Simulation summary

According to r2SCAN+U, a (101) slab of VTi2O6 [P42/mnm, No. 136] (terminated by a half layer of V, with O beneath) has a sphere-integrated magnetisation of the outermost vanadium atoms of 0.70 Bohr magnetons.
According to DFT (r2SCAN), the (101) surface of Ni4Ir3 [I4/mmm] (ending in half a plane of Ni over half a plane of Ir, half a plane of Ni, Ir, Ni and Ni) has a sphere-integrated magnetisation of the outermost nickel atoms of 0.96 Bohr magnetons and a sphere-integrated magnetisation of the outermost iridium atoms of 0.67 Bohr magnetons.
According to r2SCAN+U, a (101) slab of MoInBa2O6 [I4/mmm, No. 139] (terminated by a half layer of In, with BaO3 beneath) has a sphere-integrated magnetisation of the outermost molybdenum atoms of 0.00 Bohr magnetons.
At the DFT (r2SCAN) level, the (021) surface of VS [Cmcm] (ending in half a plane of S over half a plane of V, half a plane of S and V) shows a sphere-integrated magnetisation of the outermost vanadium atoms of 2.16 Bohr magnetons.